Simulation summary

compound; space group; functional; Drude plasma energy ħΩ_p [eV]; √⟨v_F²⟩ [×10⁵ m/s]; ρ·λ [×10⁻¹⁶ Ω m²]; lowest free-carrier plasma energy [eV]; Drude plasma energy (maximum over directions) [eV]; ρλ product along the best axis [×10⁻¹⁶ Ω m²]
trigonal Ga6VY2; P-3m1; r²SCAN; 2.43; 3.50; 31.9; 2.37; 2.47; 30.3